Computed values

Sr0.5Pb0.5HfO3/SrSnO3 on PrScO3(001) by a dielectric-dependent hybrid+SOC → valence band lineup (first layer measured from the second layer) 1.455 eV, computed E<sub>g</sub>(first layer) 4.147 eV, computed E<sub>g</sub>(second layer) 4.331 eV